Computed values

Sr2TbPaS6 (P21/c)
functional: DFT-HSE06
remark: 4f levels left out
theoretical VBM–CBM gap: 3.20 eV

V2C (Pnma)
functional: DFT-r2SCAN
C11: 484 GPa
C12: 128 GPa
C13: 151 GPa
C22: 491 GPa
C23: 108 GPa
C33: 460 GPa